Calculated properties

| formula | symmetry | theory | main component Vzz of the EFG tensor at Mg [×10²¹ V/m²] | ηQ(Mg) | Mg quadrupolar coupling constant CQ (absolute value) [MHz] | highest NQR transition frequency for Mg [MHz] | main component Vzz of the EFG tensor at Ru [×10²¹ V/m²] | ηQ(Ru) |
|---|---|---|---|---|---|---|---|---|
| Y3MgRu2 | P4/mmm | r2SCAN meta-GGA | -0.05 | 0.00 | 0.259 | 0.078 | 2.11 | 0.00 |